First-principles data

1. Tl₂Te₃ (thallium telluride) [No. 15]: r2SCAN+rVV10 cell volume V 670.6 Å³, number of formula units Z 4, volume per atom 33.53 Å³
2. Nb₃Mo₂CrC₂N₄ [No. 8]: HSE06 hybrid DFT unit cell volume 242.8 Å³, number of formula units Z 2
3. MoOCl₄ [No. 79]: rVV10 conventional cell volume 275.5 Å³, number of formula units Z 2
4. Al₃BO₆ [No. 4]: HSE06 hybrid DFT conventional cell volume 164.2 Å³, number of atoms in the cell 20
5. P₄S₃Br₂ [No. 160]: r2SCAN+D4 conventional cell volume (hexagonal axes, Z = 3) 835.9 Å³
6. InPO₄ [No. 65]: HSE06 hybrid DFT volume of the unit cell 118.6 Å³, number of formula units Z 2
7. MgInF3 [Pm-3m]: r2SCAN+rVV10 unit cell volume 66.60 Å³, number of atoms in the cell 5
8. RbScPuCl₆ (rubidium scandium plutonium chloride) [No. 163]: r2SCAN+U unit-cell volume 602.5 Å³, number of atoms in the cell 18
9. ordered ScTe₀.₃₇₅Se₀.₆₂₅ [No. 44]: PET-MAD-S 1.6 (machine-learned potential) cell volume (32 atoms) 712.7 Å³
10. ScPt₅ intermetallic [No. 189]: r2SCAN meta-GGA cell volume 94.80 Å³, number of formula units Z 1
11. InGa₃BAs₅ [No. 160]: GFN1-xTB (tight binding) unit cell volume (hexagonal axes, 30 atoms) 660.1 Å³
12. GeSiN2O [Cm]: DFT (PBE) cell volume 261.9 Å³, number of formula units Z 4, volume per atom 13.10 Å³
13. InAlPAs [No. 8]: DFT (PBEsol) unit-cell volume 192.8 Å³, number of formula units Z 2, volume per atom 24.10 Å³
14. CaSc₄Ga₅ intermetallic [No. 123]: r2SCAN meta-GGA unit cell volume 196.1 Å³, number of atoms in the cell 10, volume per atom 19.61 Å³
15. CoIr₂Si₆ (cobalt iridium silicide) [No. 71]: PET-OMat-S (machine-learned potential) cell volume 265.2 Å³, number of atoms in the cell 18
16. ordered In₁.₅Al₀.₅NSb [No. 35]: rev-vdW-DF2 cell volume V (16 atoms) 367.4 Å³
17. K3N2O2(N3) [P-1]: r2SCAN meta-GGA unit cell volume 170.8 Å³, number of formula units Z 1
18. U₂MoWB₈ (uranium molybdenum tungsten boride) [No. 38]: DFT (PBEsol) conventional cell volume 245.3 Å³, number of formula units Z 2
19. MgRuGa intermetallic [No. 38]: HSE06 hybrid DFT unit cell volume (12 atoms) 176.5 Å³
20. SrMg₅Pb₂O (strontium magnesium lead oxide) [No. 8]: rMS-RPBEl volume of the unit cell (Z = 2) 417.0 Å³
21. ordered PbS₀.₂₅Se₀.₅Te₀.₂₅ [No. 65]: HSE06 hybrid DFT cell volume V 477.8 Å³, number of atoms in the cell 16, volume per atom 29.86 Å³
22. Ba₂Fe₂O₅ (barium iron oxide) [No. 74]: r2SCAN+U unit cell volume 529.9 Å³, number of atoms in the cell 36, volume per atom 14.72 Å³
23. LaEuO₃ (lanthanum europium oxide) [No. 62]: r2SCAN meta-GGA unit cell volume 319.4 Å³, number of formula units Z 4
24. Ta₆RuCo intermetallic [No. 200]: HISS conventional cell volume 130.7 Å³, number of atoms in the cell 8